Task: estimate the r²SCAN result for La2Pt3Si5 (No. 72).
Answer: cell volume 723.2 Å³ and number of atoms in the cell 40